| Formula | Space group | Case | Functional | Remark | Conduction-band effective mass [m₀] |
|---|---|---|---|---|---|
| Mg₂HgZnS₄ | I-42m | - | HSE | - | 0.22 |
| EuZnCl4 | I41/a | - | r2SCAN+rVV10 | - | 0.48 |
| Cs₂CdO₂ | C2/m | - | r2SCAN+rVV10 | - | 0.50 |
| Rb2ZrClI3Br2 | Cm | - | GGA-PBEsol | doubtful | 1.25 |
| Au₂HgSiSSe₃ | Cm | - | LDA | - | 0.32 |
| Rb2Ce2PaSe6 | C2/m | - | r2SCAN+rVV10 | - | 30.00 |
| Na2LiPuI6 | R3 | - | r2SCAN+rVV10 | - | 24.00 |
| hafnium(IV) silicate | Cmmm | constrained to the TiSiO₄ lattice | AM05 | - | 0.59 |
| AgAlS2 | Pna21 | - | r²SCAN | - | 0.25 |
| CsAgPtBr₆ | P312 | - | r2SCAN+rVV10 | - | 4.90 |
| C7H6N4Te3 | P-1 | - | HSE12s | - | 1.05 |
| C₈H₇N₃O₃S | P-1 | - | r2SCAN+rVV10 | - | 6.20 |